First-principles data

Formula; Symmetry; Method; Remark; Result
Cu2O; P21/m; r²SCAN + SOC; The undoped crystal's own electrons and holes change the coefficient by 10 μV/K or more up to 10²⁰ per cm³ at 300 K, up to 10²⁰ at 600 K and up to 10²¹ at 900 K, and the second set's often at heavier doping and lower temperature too. Those values, of which some even have their sign reversed, hang on the overlap, and on giving electrons and holes the same relaxation time. r2SCAN can close a real gap. HSE06 gives these bands a gap of 0.35 eV; "intrinsic electron or hole concentration at 300 K 4.4e+19 cm^-3; intrinsic electron or hole concentration at 600 K 5.5e+19 cm^-3; intrinsic electron or hole concentration at 900 K 7.5e+19 cm^-3"
Zr2Ni2InBi; I-42d; HSE06 + SOC; -; "intrinsic electron or hole concentration at 300 K 3.1e+15 cm^-3; intrinsic electron or hole concentration at 600 K 1.2e+18 cm^-3; intrinsic electron or hole concentration at 900 K 1.2e+19 cm^-3"
CdGeN2; I-42d; r²SCAN + SOC; The undoped crystal's own electrons and holes change the coefficient by 10 μV/K or more up to 10¹⁸ per cm³ at 900 K, and the second set's often at heavier doping and lower temperature too. Those values hang on the gap, and on giving electrons and holes the same relaxation time. r2SCAN usually makes a gap too narrow. HSE06 gives these bands a gap of 2.03 eV; intrinsic electron or hole concentration at 900 K 4.1e+16 cm^-3
Sr3Mg2Cu2Sb4; P-3m1; HSE06 + SOC; -; "intrinsic electron or hole concentration at 300 K 8.4e+13 cm^-3; intrinsic electron or hole concentration at 600 K 9.5e+16 cm^-3; intrinsic electron or hole concentration at 900 K 1.4e+18 cm^-3"